Calculated properties

Within PET-OMAD-S (machine-learned potential), trigonal CsK₅Sb₂ (P3m1) is found to have a unit cell volume of 347.9 Å³ and a number of formula units Z of 1.

Within r²SCAN+rVV10, LuAgTe2 (P-421m) is found to have a unit cell volume (Z = 2) of 225.8 Å³.

VCrB2 (Amm2) was studied in r²SCAN+rVV10, where its cell volume V (8 atoms) equals 68.27 Å³.

CsPbAs (R3m) was studied in LAK, where its unit cell volume (hexagonal axes, Z = 3) equals 364.9 Å³.

cubic Mg₄TeSe₃ (Pm3̄m) was studied in PBEsol, where its unit cell volume equals 173.6 Å³, its number of formula units Z equals 1 and its volume per atom equals 21.70 Å³.

CaZnBiH (P3m1) was studied in PBEsol, where its volume of the conventional unit cell (4 atoms) equals 80.13 Å³.

Within r²SCAN+rVV10, triclinic C₁₄H₁₄O₄ (P1̄) is found to have a unit cell volume of 528.0 Å³ and a number of formula units Z of 2.

Within PET-OMAD-S (machine-learned potential), orthorhombic ordered Ta₀.₅Nb₀.₅Ni₃ (Cmmm) is found to have a volume of the conventional unit cell of 190.5 Å³ and a number of atoms in the cell of 16.

InGa2P3 (Cmc21) was studied in PBEsol, where its volume of the unit cell (24 atoms) equals 521.9 Å³.

orthorhombic RbTl₄I₅ (Immm) was studied in r²SCAN+rVV10, where its cell volume equals 865.6 Å³ and its number of formula units Z equals 2.

Na3RbF4 (Cmmm) was studied in PBE+D3, where its unit cell volume equals 245.2 Å³ and its number of atoms in the cell equals 16.

orthorhombic ordered Ba₀.₅Ca₀.₅F₂ (Cmc2₁) was studied in r2SCAN, where its unit cell volume (24 atoms) equals 422.4 Å³.